compound & space group & case & method & result \\
\hline
monoclinic Ca$_{6}$AsP$_{2}$Cl$_{3}$ & C2/m, monoclinic & - & r²SCAN+rVV10 & m*$_{DOS}$ (electrons) 1.2 m0; 300 K effective density of conduction-band states N$_{C}$ 3.2e+19 per cm³; ΔE to next CB 0.51 eV; hole effective mass 2.0 m0; m*$_{DOS}$,h 2.8 m0; valence band effective density of states N$_{v}$ at room temperature 1.2e+20 per cm³ \\
orthorhombic hafnium sulfide (HfS$_{3}$) & Cmcm, orthorhombic & Cl substituting for S (Cl$_{\mathrm{S}}$), site 4c at 0 0.72 0.25, in the growth that favours it most & r²SCAN+rVV10 with HSE06 band edges & ΔE$_{f}$(q = +1) with the Fermi energy at the VBM -0.10 eV; ΔE$_{f}$(q = 0) with the Fermi energy at the VBM 1.52 eV; ΔE$_{f}$(q = -1) with the Fermi energy at the VBM 2.52 eV; ΔE$_{f}$(q = -2) with the Fermi energy at the VBM 4.58 eV; ΔE$_{f}$(q = -3) with the Fermi energy at the VBM 6.00 eV \\
triclinic gold gallium antimonide (AuGaSb) & P$\bar{1}$, triclinic & - & r2SCAN & real part of the dielectric constant at a wavelength of 633 nm -20; imaginary part of the dielectric function at 633 nm 30 \\
triclinic La-Ru-In compound La$_{4}$Ru$_{2}$In & P1, triclinic & - & r2SCAN & mean Bader charge on lanthanum atoms 1.05 e; mean Bader charge on ruthenium atoms -1.60 e; mean Bader charge on indium atoms -1.01 e \\